[PBEsol+DMFT] Pt5NiGeSi2 (space group I-4m2), (100) face, slab thickness = 3.9 Å: γel = 13.527 mJ/(mol K²)
[PBEsol+DMFT] WVS3Te (space group P3m1): γel = 13.638 mJ/(mol K²)